Simulation summary

amorphous Hf36.2Al2.7O30.6N30.6 was studied in r2SCAN+rVV10 (remark: a learned potential made the glass), where its vibrational entropy at 300 K equals 2.47 k_B per atom and its zero-point energy equals 68.8 meV/atom. Within r2SCAN+rVV10, amorphous Si26.3Mg14.8O41.8N17.1 (remark: a learned potential made the glass) is found to have a vibrational entropy at 300 K of 1.61 k_B per atom and a zero-point energy of 97.0 meV/atom. amorphous SiN:H (40 at.% Si, 35 at.% N and 25 at.% H, 2.355 g/cc) was studied in r2SCAN+rVV10 (remark: a learned potential made the glass), where its vibrational entropy at 300 K equals 1.23 k_B per atom and its zero-point energy equals 133 meV/atom. amorphous H40N30Si30 at 2.188 g/cm³ was studied in r2SCAN+rVV10 (remark: a learned potential made the glass), where its vibrational entropy at 300 K equals 1.098 k_B per atom and its zero-point energy equals 162 meV/atom. amorphous antimony-selenium-sulfur (40 at.% Sb, 55 at.% Se and 5 at.% S) was studied in r2SCAN+rVV10 (remark: a learned potential made the glass), where its vibrational entropy at 300 K equals 5.38 k_B per atom and its zero-point energy equals 22.4 meV/atom. Within r2SCAN+rVV10, amorphous Si23.5Y15.1O44.8N16.6 (remark: a learned potential made the glass) is found to have a vibrational entropy at 300 K of 1.89 k_B per atom and a zero-point energy of 90.1 meV/atom. Within r2SCAN+rVV10, amorphous Al21.2Ti11Sc5.7O62.2 (remark: a learned potential made the glass) is found to have a vibrational entropy at 300 K of 1.78 k_B per atom and a zero-point energy of 83.2 meV/atom. Within DFT-r2SCAN, amorphous Fe55Y20B13Si12 (remark: a learned potential made the glass) is found to have a vibrational entropy at 300 K of 3.42 k_B per atom and a zero-point energy of 42.8 meV/atom. amorphous boron-carbon-nitrogen (26 at.% B, 48 at.% C and 26 at.% N, 2.574 g/cc) was studied in r2SCAN+rVV10 (remark: a learned potential made the glass), where its vibrational entropy at 300 K equals 0.740 k_B per atom and its zero-point energy equals 155 meV/atom. Within r2SCAN+rVV10, amorphous Si38Ca35B27 oxynitride with 19% N (remark: a learned potential made the glass) is found to have a vibrational entropy at 300 K of 1.86 k_B per atom and a zero-point energy of 98.4 meV/atom. Within DFT-r2SCAN, amorphous tungsten-zirconium-nitrogen (62 at.% W, 21 at.% Zr and 17 at.% N) (remark: a learned potential made the glass; some cells are partly ordered) is found to have a vibrational entropy at 300 K of 3.93 k_B per atom and a zero-point energy of 37.7 meV/atom. amorphous Al29.6P7.4O63 was studied in r2SCAN+rVV10 (remark: a learned potential made the glass), where its vibrational entropy at 300 K equals 1.64 k_B per atom and its zero-point energy equals 96.3 meV/atom. amorphous Ti23.1Ta5.2Zr4.2O67.5 was studied in r2SCAN+rVV10 (remark: a learned potential made the glass), where its vibrational entropy at 300 K equals 2.14 k_B per atom and its zero-point energy equals 73.7 meV/atom.